{"compound": "LiGd4CuO8", "space_group": "Cmmm", "method": "r2SCAN", "Neel temperature [K]": 8.4, "mean field temperature [K]": 14, "Curie Weiss temperature [K]": -22, "magnon bandwidth [meV]": 1.1, "fastest magnon speed [km/s]": 0.33}
{"compound": "SrRh2Ga2", "space_group": "I4/mmm", "method": "r2SCAN", "colour CIELAB (L*)": 77, "colour CIELAB (a*)": 7, "colour CIELAB (b*)": 1, "colour CIELAB (C*)": 7}
{"compound": "HgSb2S4", "space_group": "C2/m", "method": "r²SCAN+rVV10", "energy of formation [eV per atom]": -0.29}
{"compound": "Cs2NaErCl6", "space_group": "Fm-3m", "system": "interstitial Er", "method": "r²SCAN+rVV10 with HSE06 band edges", "remark": "4f levels left out", "transition level above valence band (+1/0) [eV]": 5.41, "transition level below conduction band (+1/0) [eV]": 1.30}
{"compound": "Li3CeSc2Te6", "space_group": "C2/m", "method": "r²SCAN+rVV10", "mean Bader basin volume (Li) [Å³]": 4.2, "mean Bader basin volume (Ce) [Å³]": 21.9, "mean Bader basin volume (Sc) [Å³]": 12.0, "mean Bader basin volume (Te) [Å³]": 45.1}
{"compound": "trilithium nitride", "space_group": "Pm-3m", "system": "+1% uniaxial strain along [001]", "method": "PBEsol", "energy relative to the unstrained cell [meV/atom]": 0.478, "uniaxial stress, positive in tension [GPa]": 1.083}
{"compound": "TlCuHfS3 (010)", "space_group": "Cmcm", "system": "terminated by Tl over 2 S", "method": "r2SCAN", "outer atoms move out from slab middle (Tl) [Å]": -0.46}
{"compound": "C2H6Cl3O2Ta", "space_group": "P-1", "method": "r²SCAN+rVV10", "energy above hull [meV/atom]": 103, "cohesive energy [eV/atom]": 4.36, "density [g/cm³]": 3.15, "formation energy with spin-orbit coupling [eV/atom]": -0.972}
{"compound": "WO(P2O7)", "space_group": "C2/m", "system": "N on O's site, site 4i at 0.37 0 0.19, in the growth that favours it most", "method": "r²SCAN+rVV10 with HSE06 band edges", "formation energy with Fermi level at valence band top (charge +1) [eV]": 1.94, "formation energy with Fermi level at valence band top (charge 0) [eV]": 2.73, "formation energy with Fermi level at valence band top (charge -1) [eV]": 4.43}
{"compound": "ZnGeO3", "space_group": "Amm2", "method": "HSE06", "computed band gap [eV]": 3.29}
{"compound": "WMoSe2S2", "space_group": "P-6m2", "method": "r²SCAN+rVV10", "energy above hull [meV/atom]": 13, "cohesive energy [eV/atom]": 5.15, "density [g/cm³]": 7.19, "formation energy with spin-orbit coupling [eV/atom]": -0.808}
{"compound": "Sc2WO6", "space_group": "P4_2/mnm", "system": "Ho dopant on a Sc site, in the growth that favours it most", "method": "r²SCAN with HSE06 band edges", "formation energy with Fermi level at valence band top (charge 0) [eV]": 0.77}
{"compound": "CuTe2Br", "space_group": "P21/c", "method": "r²SCAN + spin-orbit coupling", "valence spin splitting [meV]": 0.00, "valence spin splitting coefficient α [eV Å]": 0.00, "conduction spin splitting [meV]": 0.00, "conduction spin splitting coefficient α [eV Å]": 0.00}
{"compound": "V3O7(OH)", "space_group": "P21/m", "method": "r²SCAN+rVV10", "net moment [μB per atom]": 0.00}
{"compound": "Ho2Ir2Si (001)", "space_group": "Immm", "method": "r2SCAN", "surface energy [J/m²]": 1.19}
{"compound": "CrRu4Ga2Al", "space_group": "I4/mmm", "system": "double counting: fixed, kelvin: 600", "method": "PBEsol+DMFT at 600 K with a fixed double counting, paramagnetic", "paramagnet's gap by DMFT [eV]": 0.0, "mass enhancement by DMFT": 1.80, "electronic heat capacity coefficient γ by DMFT, per formula unit [mJ/(mol K²)]": 42.0, "lasting local moment by DMFT [μB]": 1.60, "instantaneous local moment by DMFT [μB]": 2.42}
{"compound": "InSbS4", "space_group": "Imma", "method": "r2SCAN", "remark": "may be too low, without LO-TO splitting", "highest phonon frequency [cm-1]": 346}
{"compound": "Ag2Au4Zn3", "space_group": "C2/m", "method": "r2SCAN", "interband ε2 (3 eV)": 6.6, "interband ε2 (5 eV)": 4.1}
{"compound": "Mg8PtIn2", "space_group": "Immm", "method": "r2SCAN", "mean Bader basin volume (Mg) [Å³]": 8.0, "mean Bader basin volume (Pt) [Å³]": 59.7, "mean Bader basin volume (In) [Å³]": 54.7}
{"compound": "HgCdSeTe", "space_group": "P-4m2", "system": "Pmm2 order with 33% unlike pairs", "method": "r2SCAN", "volume [Å³ per atom]": 32.2}
{"compound": "Tl3O4", "space_group": "Fd-3m", "method": "r2SCAN", "shear modulus [GPa]": 27, "Young's modulus [GPa]": 74}
{"compound": "Sr5As2S2", "space_group": "R-3m", "method": "r2SCAN", "net moment [μB per atom]": 0.00}
{"compound": "Y3RhSi2 (001)", "space_group": "Pnma", "system": "terminated by Y over Si", "method": "r2SCAN", "work function [eV]": 3.49}
{"compound": "BaAg3Al5", "space_group": "Cmcm", "method": "r2SCAN", "mean Bader basin volume (Ba) [Å³]": 27.9, "mean Bader basin volume (Ag) [Å³]": 29.3, "mean Bader basin volume (Al) [Å³]": 14.4}
{"compound": "TiPt3Al2", "space_group": "Pmmm", "method": "r2SCAN", "shear modulus [GPa]": 80.7, "Young's modulus [GPa]": 214, "Poisson ratio": 0.33, "density [g/cm³]": 12.8, "hydrostatic bulk modulus [GPa]": 203, "universal anisotropy index": 0.60}
{"compound": "AgBi2S4", "space_group": "Fd-3m", "method": "r²SCAN+rVV10", "permittivity at 633 nm (ε1)": 12, "permittivity at 633 nm (ε2)": 3.1}
{"compound": "RuPSe", "space_group": "P2_1/c", "system": "O dopant on a Se site", "method": "r²SCAN with HSE06 band edges", "remark": "further charges may be stable", "transition level above valence band (+2/0) [eV]": 0.28, "transition level below conduction band (+2/0) [eV]": 0.54, "transition level above valence band (0/-1) [eV]": 0.51, "transition level below conduction band (0/-1) [eV]": 0.31, "transition level above valence band (-1/-2) [eV]": 0.74, "transition level below conduction band (-1/-2) [eV]": 0.08}
{"compound": "cinnabar-type mercury(II) selenide", "space_group": "P3_121", "method": "r2SCAN", "density [g/cm³]": 8.337, "mean distance to the nearest neighbour [Å]": 2.507, "lattice constant a [Å]": 4.415, "lattice constant c [Å]": 9.897, "mean distance from the Hg site to its 4 nearest neighbours [Å]": 2.895, "experiment": "HgSe (tiemannite, F-43m): density 8.239 g/cm³ (calculated from X-ray cell)"}
{"compound": "Mg2Rh", "space_group": "Cmcm", "system": "neutral Mg vacancy (12-fold site), 36-atom cell", "method": "HSE12", "density of states within about 0.4 eV of the Fermi level [states/eV per atom]": 0.221}
{"compound": "nickel monoaluminide (110) on top of Al-terminated Nb2AlC(0001)", "method": "r²SCAN+rVV10", "work of separation [J/m²]": 3.19, "work of adhesion (at most twice the metal's surface energy) [J/m²]": 3.19, "contact angle [degrees]": 53.3, "spacing [Å]": 2.11}
{"compound": "Cu3TaTeS3", "space_group": "R3m", "method": "r2SCAN", "energy above hull [meV/atom]": 0.0, "cohesive energy [eV/atom]": 4.48, "density [g/cm³]": 5.61, "formation energy with spin-orbit coupling [eV/atom]": -0.626}
{"compound": "Co4S3OCl4", "space_group": "P3m1", "system": "on the lattice of Ir4S3OCl4", "method": "BEEF-vdW", "remark": "doubtful: it relaxed to a cell whose proportions differ from the given one's by over 8%", "computed band gap [eV]": 0.54}